First-principles data

crystal  symmetry  case  theory  remark  γ_surf [J m-2]
yttrium iron gallium carbide (YFe2GaC)  Cmcm  (110) slab  r²SCAN  -  1.95
intermetallic Co2Ni3 (107) surface  I4/mmm  -  r²SCAN  -  2.44
RbAu2PSe4 (010) surface  I222  12.0-Å-thick slab  PBEsol  -  0.11
InAsS4 (121) surface  I-4  -  r2SCAN+rVV10  -  0.37
intermetallic Pd2Au3Sn2 (010) surface  C2/m  8.7-Å-thick slab  r²SCAN  -  0.98
CdHg2SeTe2  Cmc21  (100) surface, 13.5 Å film  HISS+SOC  doubtful: it includes the strain energy of another functional's geometry  0.14
manganese cobalt germanide (Mn3Co4Ge)  I4/mmm  (110) slab  RPBE  -  2.07
Zn(NO3)2·2H2O (100) surface  P2_1/c  terminated by O over H  r2SCAN+rVV10  -  0.27
yttrium scandium sulfide (YScS3)  Cmcm  (021) slab  r²SCAN  -  0.70
monocalcium ferrite (CaFe2O4)  Pnma  (101) slab, terminated by O (out of FeO) over O, Fe (out of FeO) and Ca  r2SCAN+U  -  1.36
scandium vanadium molybdenum carbide (Sc2VMoC4)  P6_3/mmc  (10-13) slab  PBEsol  -  2.45
Ni3Tl2S2  R-3m  (0001) surface  r2SCAN+rVV10  -  0.56
ZnAl2GeN4 (111) surface  I-42m  -  r²SCAN  may be polar  2.69
intermetallic Sc3IrGa2Al3 (10-10) surface  P-62m  23.0-Å-thick slab  PET-OMat-S (machine-learned potential)  -  1.45
Te2SO7  Pmn21  (110) surface  r2SCAN+D4  -  0.46
CdI2-type hafnium disulphide (0001) surface  -  terminated by S over Hf  r2SCAN+rVV10  -  0.15
AlB2-type thorium disilicide (10-11) surface  -  -  r²SCAN  -  0.97
intermetallic Ba2Bi (101) surface  I4/mmm  terminated by a half-occupied layer of Ba over Ba and Bi  r2SCAN+rVV10  -  0.52
Sc6IrCo5  Cmmm  (010) surface, 13.1 Å film  r2SCAN+rVV10  doubtful: it includes the strain energy of another functional's geometry  2.08
intermetallic Ba3MgAu3 (100) surface  C2/m  -  r²SCAN  -  0.50
antimony(III) azide (Sb(N3)3)  R-3  (11-26) slab  r2SCAN+rVV10  -  0.21
Mg4PdAl  I422  (100) surface, 16.8 Å film  r²SCAN  -  0.98
intermetallic Sc2ZnAl (110) surface  P4/mmm  4.7-Å-thick slab  PET-MAD-S 1.6 (machine-learned potential)  -  1.46
barium scandium oxide (Ba5Sc6O14)  Cmc2_1  (001) slab  r²SCAN  -  0.73
Ta8Pd  I4/mmm  (100) surface, 9.6 Å film  HISS  doubtful: it includes the strain energy of another functional's geometry  3.46
scandium titanium tungsten nitride (Sc2Ti6WN9)  R3m  (01-12) slab  r²SCAN  -  1.40
CuAlBPN4 (103) surface  I-4  -  r²SCAN  may be polar  2.03
iron boride (Fe5B3)  I4/mcm  (211) slab  r²SCAN  -  2.87
magnesium zirconium nitride (Mg4ZrN4)  P-1  (10-1) slab  r²SCAN  -  1.29
intermetallic PtHg4 (100) surface  Im-3m  terminated by a half-occupied layer of Pt over 4 Hg  r²SCAN  -  0.84
barium oxide (BaO3)  Aea2  (120) slab  r2SCAN+rVV10  may be polar  0.78
K6LiAl3Ge2O12 (01-1) surface  P1  -  r²SCAN  perhaps lowered by a distortion  0.80